Formula & Symmetry & Method & Remark & Result \\
\hline
cesium cadmium thallium chloride CsCdTlCl$_{6}$ & P312 & MACE-MPA-0 (machine-learned potential) & - & unit-cell volume (Z = 1) 336.0 Å³; volume per atom 37.33 Å³ \\
Cd$_{12}$Zn$_{4}$TeS$_{15}$ & R3m & r²SCANh & - & unit-cell volume (hexagonal axes) 2327 Å³; number of formula units Z 3 \\
LiSbS$_{3}$ & R3c & PET-OMAD-S+D3(BJ) (machine-learned potential) & - & unit-cell volume (hexagonal axes) 569.2 Å³; number of formula units Z 6 \\
zinc platinum telluride ZnPt$_{2}$Te$_{2}$ & R$\bar{3}$m & r²SCAN+rVV10 & - & unit-cell volume (hexagonal axes, Z = 3) 306.6 Å³ \\
PbSrFeBiO$_{6}$ & F$\bar{4}$3m & DFT (PBEsol) & not the ground state & unit-cell volume 536.9 Å³; number of formula units Z 4 \\
MgV2H6 & I4/mmm & DFT (r2SCAN) & - & unit-cell volume (Z = 2) 127.6 Å³ \\
MoCoZn & I4mm & DFT (r2SCAN) & - & unit-cell volume 79.50 Å³; number of atoms in the cell 6; volume per atom 13.25 Å³ \\
In (indium) & I4/mmm & BLYP & - & unit-cell volume (2 atoms) 62.00 Å³; volume per atom 31.00 Å³ \\